Calculated properties

When holes in stannite-type ZnCu2SiS4 is calculated with HSE06 + SOC, the maximum S²σ/τ at 300 K is 15 ×10¹⁰ W/(m K² s), the maximum S²σ/τ at 600 K is 48 ×10¹⁰ W/(m K² s) and the maximum S²σ/τ at 900 K is 75 ×10¹⁰ W/(m K² s).
When holes in monoclinic TiPO4F (#15) is calculated with HSE06 + SOC, the maximum S²σ/τ at 300 K is 16 ×10¹⁰ W/(m K² s), the maximum S²σ/τ at 600 K is 23 ×10¹⁰ W/(m K² s) and the maximum S²σ/τ at 900 K is 27 ×10¹⁰ W/(m K² s).
We ran HSE06 + SOC on electrons in hexagonal SrZnSi (strontium zinc silicide) (#194) and found that its maximum S²σ/τ at 300 K is 3.9 ×10¹⁰ W/(m K² s), its maximum S²σ/τ at 600 K is 13 ×10¹⁰ W/(m K² s) and its maximum S²σ/τ at 900 K is 22 ×10¹⁰ W/(m K² s).
We ran r2SCAN + SOC on holes in orthorhombic ScLiGeO4 (#62) and found that its maximum S²σ/τ at 300 K is 16 ×10¹⁰ W/(m K² s), its maximum S²σ/τ at 600 K is 29 ×10¹⁰ W/(m K² s) and its maximum S²σ/τ at 900 K is 34 ×10¹⁰ W/(m K² s).
We ran HSE06 + SOC on holes in orthorhombic CaCl2 (#58) and found that its maximum S²σ/τ at 300 K is 18 ×10¹⁰ W/(m K² s), its maximum S²σ/τ at 600 K is 34 ×10¹⁰ W/(m K² s) and its maximum S²σ/τ at 900 K is 38 ×10¹⁰ W/(m K² s).
We ran HSE06 + SOC on electrons in La2NCl3 (Ibam) and found that its maximum S²σ/τ at 300 K is 11 ×10¹⁰ W/(m K² s), its maximum S²σ/τ at 600 K is 26 ×10¹⁰ W/(m K² s) and its maximum S²σ/τ at 900 K is 36 ×10¹⁰ W/(m K² s).
When holes in MgMoTeO6 (P21212) is calculated with r2SCAN + SOC, the maximum S²σ/τ at 300 K is 21 ×10¹⁰ W/(m K² s), the maximum S²σ/τ at 600 K is 27 ×10¹⁰ W/(m K² s) and the maximum S²σ/τ at 900 K is 27 ×10¹⁰ W/(m K² s).
When holes in orthorhombic Mg6Ge2Si (#71) is calculated with r2SCAN + SOC (remark: The undoped crystal's own electrons and holes change the coefficient by 10 μV/K or more up to 10¹⁹ per cm³ at 600 K and up to 10²⁰ at 900 K, and the second set's often at heavier doping and lower temperature too. Those values, of which some even have their sign reversed, hang on the gap, and on giving electrons and holes the same relaxation time. r2SCAN usually makes a gap too narrow. HSE06 gives these bands a gap of 0.47 eV), the maximum S²σ/τ at 300 K is 17 ×10¹⁰ W/(m K² s), the maximum S²σ/τ at 600 K is 50 ×10¹⁰ W/(m K² s) and the maximum S²σ/τ at 900 K is 89 ×10¹⁰ W/(m K² s).
When holes in pyrite-type SiP2 (Pa-3) is calculated with HSE06 + SOC, the maximum S²σ/τ at 300 K is 3.1 ×10¹⁰ W/(m K² s), the maximum S²σ/τ at 600 K is 11 ×10¹⁰ W/(m K² s) and the maximum S²σ/τ at 900 K is 21 ×10¹⁰ W/(m K² s).
When electrons in cubic Ca2NF (#227) is calculated with HSE06 + SOC, the maximum S²σ/τ at 300 K is 2.7 ×10¹⁰ W/(m K² s), the maximum S²σ/τ at 600 K is 7.4 ×10¹⁰ W/(m K² s) and the maximum S²σ/τ at 900 K is 18 ×10¹⁰ W/(m K² s).
When electrons in trigonal Sr5Ta4O15 (strontium tantalum oxide) (#164) is calculated with r2SCAN + SOC, the maximum S²σ/τ at 300 K is 6.0 ×10¹⁰ W/(m K² s), the maximum S²σ/τ at 600 K is 20 ×10¹⁰ W/(m K² s) and the maximum S²σ/τ at 900 K is 33 ×10¹⁰ W/(m K² s).
When holes in orthorhombic InP5 (indium phosphide) (#26) is calculated with HSE06 + SOC, the maximum S²σ/τ at 300 K for abs(S) ≥ 100 μV/K is 7.6 ×10¹⁰ W/(m K² s).